First-principles data

r²SCAN+U+rVV10 run on TlCrH2Cl8 (P-1) finished: unit cell volume (Z = 1) = 270.1 Å³, volume per atom = 22.51 Å³
r²SCAN+rVV10 run on KNaSe (P63/mmc) finished: unit cell volume (Z = 2) = 163.7 Å³
r²SCAN+D3(BJ) run on GeTiO4 (P63mc) finished: conventional cell volume (Z = 2) = 269.5 Å³, volume per atom = 22.46 Å³
SevenNet-0 (machine-learned potential) run on ZnMoN2 (P3m1) finished: unit-cell volume = 174.8 Å³, number of atoms in the cell = 16
r²SCAN+rVV10 run on TaWN (P4/nmm) finished: cell volume V = 74.04 Å³, number of formula units Z = 2
r2SCAN meta-GGA run on ScHfZr4Ge4 (P4/m) finished: unit cell volume (Z = 1) = 194.2 Å³
r2SCAN meta-GGA run on Ca2HfO4 (I4/mmm) finished: cell volume V = 197.0 Å³, number of atoms in the cell = 14, volume per atom = 14.07 Å³
PET-OMat-S (machine-learned potential) run on In2GaSb2As (P3m1) finished: cell volume V (Z = 2) = 386.5 Å³, volume per atom = 32.21 Å³
optB88-vdW run on LuSi (Cmcm) finished: unit cell volume (Z = 4) = 160.0 Å³, volume per atom = 20.00 Å³
SevenNet-0 (machine-learned potential) run on Hf3MoN4 (P-6m2) finished: unit cell volume (Z = 1) = 90.02 Å³
r²SCAN+rVV10 run on V2SI2 (I4/mmm) finished: unit-cell volume = 270.8 Å³, number of formula units Z = 2, volume per atom = 27.08 Å³
MS2 run on α-CsCl (Pm-3m) finished: unit cell volume (Z = 1) = 71.00 Å³
r2SCAN meta-GGA run on LiBiS2 (P4/mmm) finished: unit cell volume = 86.04 Å³, number of atoms in the cell = 4, volume per atom = 21.51 Å³
r2SCAN meta-GGA run on AgAu3Sb (C2/c) finished: volume of the conventional unit cell (Z = 4) = 380.2 Å³, volume per atom = 19.01 Å³
r2SCAN meta-GGA run on Cd2SiGeO6 (R3) finished: volume of the conventional unit cell (hexagonal axes) = 327.3 Å³, number of formula units Z = 3, volume per atom = 10.91 Å³
HSE06 hybrid DFT run on RuCo2PtAl4 (P4/mmm) finished: volume of the unit cell (Z = 1) = 100.0 Å³, volume per atom = 12.50 Å³